{"formula": "Ag2SiSe3", "sg": "P21/c, monoclinic", "xc": "r2SCAN", "cell volume V [Å³]": 585.1, "number of atoms in the cell": 24, "volume per atom [Å³]": 24.38}
{"formula": "InGe2Sb", "sg": "I-42d", "xc": "HSE06", "cell volume V (Z = 4) [Å³]": 466.4}
{"formula": "InAlNbTe5", "sg": "P21", "xc": "r2SCAN+rVV10", "cell volume V (Z = 8) [Å³]": 2129}
{"formula": "Co3ZrSi2", "sg": "P6/mmm, hexagonal", "xc": "HSE06", "cell volume V [Å³]": 74.69, "number of atoms in the cell": 6, "volume per atom [Å³]": 12.45}
{"formula": "ZrHfCSb", "sg": "P-6m2, hexagonal", "xc": "HSE06", "cell volume V (Z = 2) [Å³]": 140.1, "volume per atom [Å³]": 17.52}
{"formula": "Ti3NiGe2Si2", "sg": "Pmm2", "xc": "PBEsol", "cell volume V (8 atoms) [Å³]": 115.7}
{"formula": "Cu2LuCa2Si2S", "sg": "R-3m, rhombohedral", "xc": "r2SCAN", "cell volume V (hexagonal axes, Z = 3) [Å³]": 478.3}
{"formula": "NbCoLiO4", "sg": "Imma, orthorhombic", "xc": "r2SCAN+U", "cell volume V (28 atoms) [Å³]": 317.5}
{"formula": "Cd3Sn2SSe4", "sg": "R3m, rhombohedral", "xc": "HISS", "cell volume V (hexagonal axes, 30 atoms) [Å³]": 719.1}
{"formula": "V3Ti", "sg": "Cmcm, orthorhombic", "xc": "MEAM (force field)", "remark": "doubtful: it relaxed to a cell whose proportions differ from the given one's by over 8%", "cell volume V [Å³]": 237.6, "number of atoms in the cell": 16}
{"formula": "indium oxybromide", "sg": "Pmmn, orthorhombic", "xc": "vdW-DF-cx", "cell volume V (6 atoms) [Å³]": 130.0}
{"formula": "Cs3AuC4", "sg": "I4/mmm", "xc": "HSE06", "cell volume V (Z = 2) [Å³]": 565.8}
{"formula": "Y3MnO6", "sg": "P-1", "xc": "r2SCAN+U", "cell volume V (10 atoms) [Å³]": 131.2}
{"formula": "RbCs5I6", "sg": "P2/m, monoclinic", "xc": "PET-MAD-S 1.6 (machine-learned potential)", "cell volume V (12 atoms) [Å³]": 573.4}
{"formula": "LaLiGe", "sg": "Pnma, orthorhombic", "xc": "r2SCAN", "cell volume V [Å³]": 278.5, "number of formula units Z": 4}
{"formula": "HfTaW2C4", "sg": "P-1", "xc": "PBEsol", "cell volume V (8 atoms) [Å³]": 86.88}
{"formula": "WZr4C5", "sg": "R-3m", "xc": "r2SCAN", "cell volume V (hexagonal axes, 30 atoms) [Å³]": 372.5, "volume per atom [Å³]": 12.42}
{"formula": "AgSc5Se8", "sg": "F-43m", "xc": "r2SCAN+rVV10", "cell volume V [Å³]": 1402, "number of atoms in the cell": 56}
{"formula": "MnNi4", "sg": "C2/m", "xc": "vdW-DF2", "remark": "doubtful", "cell volume V (10 atoms) [Å³]": 117.9, "volume per atom [Å³]": 11.79}
{"formula": "Mn3Al2Nb", "sg": "P4/mmm, tetragonal", "xc": "PBEsol", "cell volume V [Å³]": 77.94, "number of formula units Z": 1}
{"formula": "BeSrRb2I6", "sg": "Cmc21, orthorhombic", "xc": "r2SCAN", "cell volume V [Å³]": 1834, "number of atoms in the cell": 40, "volume per atom [Å³]": 45.84}
{"formula": "Zr3S3SeTe2", "sg": "Cm, monoclinic", "xc": "rVV10", "cell volume V [Å³]": 482.7, "number of atoms in the cell": 18}
{"formula": "InAu2Y5", "sg": "I4/mcm, tetragonal", "xc": "r2SCAN", "cell volume V [Å³]": 862.4, "number of atoms in the cell": 32}
{"formula": "ZnMg2S3", "sg": "Cc, monoclinic", "xc": "r2SCAN+rVV10", "cell volume V [Å³]": 512.9, "number of atoms in the cell": 24, "volume per atom [Å³]": 21.37}